| Crystal | Symmetry | Method | Result |
|---|---|---|---|
| tetragonal Ba4InNb2O12Zn | #123 | r²SCAN | volume of the conventional unit cell (20 atoms) 280.2 Å³; volume per atom 14.01 Å³ |
| SrLu7Nb8C16 | P-1 | r²SCAN | unit cell volume 409.0 Å³; number of formula units Z 1 |
| orthorhombic NiPt3Y4 | #25 | r²SCAN | unit cell volume 173.6 Å³; number of formula units Z 1 |
| Mg4AuGe | P4/mmm | r²SCAN | cell volume V 130.3 Å³; number of atoms in the cell 6; volume per atom 21.72 Å³ |